{"compound": "Ga5Pt3Ge", "space_group": "#15", "method": "r²SCAN", "calculated band gap with spin-orbit coupling [eV]": 0.00}
{"compound": "SnCdYb", "space_group": "#189", "method": "r²SCAN", "resistivity times mean free path along worst axis [×10⁻¹⁶ Ω m²]": 170}
{"compound": "cubic TiS2", "space_group": "#227", "system": "-1% (110) biaxial strain", "method": "r²SCAN", "density [g/cm³]": 3.197, "mean distance to the nearest neighbour [Å]": 2.419, "shortest distance from Ti to its first shell of neighbours [Å]": 2.418, "longest distance from Ti to its first shell of neighbours [Å]": 2.428, "strain normal to the (110) plane [%]": 0.597, "experiment": "unstrained TiS2 (P-3m1): density 3.22 g/cm³ (293 K)"}
{"compound": "InCuNi2", "space_group": "#123", "method": "r2SCAN+rVV10", "formation energy [eV/atom]": -0.06}
{"compound": "W2U2Cs2O13", "space_group": "#2", "method": "r²SCAN", "energy above hull [meV/atom]": 0.0, "cohesive energy [eV/atom]": 6.22, "density [g/cm³]": 6.03, "formation energy with spin-orbit coupling [eV/atom]": -2.793}
{"compound": "GaAl4P4As", "space_group": "#44", "method": "PET-MAD-S 1.6 (machine-learned potential)", "formation energy [eV/atom]": -0.66}
{"compound": "C30H18", "space_group": "#15", "system": "at 6 gigapascals", "method": "rVV10", "mean electron effective mass [m_e]": 0.79}
{"compound": "Ga4Cu2Hf3", "space_group": "#8", "method": "r²SCAN", "mean Bader charge (Hf) [e]": 1.42, "mean Bader charge (Cu) [e]": -0.73, "mean Bader charge (Ga) [e]": -0.70}
{"compound": "Ta3NbCr2", "space_group": "P4/mmm", "method": "r²SCAN", "lowest optical phonon at the zone centre (negative if imaginary) [cm⁻¹]": 47.47}
{"compound": "RuSr2O5", "space_group": "#62", "method": "r²SCAN", "volume [Å³/atom]": 13.3}
{"compound": "LaNiPt", "space_group": "P-6m2", "method": "r²SCAN", "largest spin moment within a sphere [μB]": 0.57}
{"compound": "TlAgInCl6", "space_group": "C2", "method": "r2SCAN+rVV10", "energy above hull [meV/atom]": 59, "cohesive energy [eV/atom]": 2.88, "density [g/cm³]": 4.15, "formation energy with spin-orbit coupling [eV/atom]": -1.075}